Q: What does MS0 give for AgCdAlTe3 (space group Cm) (+1.6% biaxial strain in the (001) plane) (remark: doubtful)?
A: The hole effective mass mh* harmonically averaged over directions is 0.250 m0.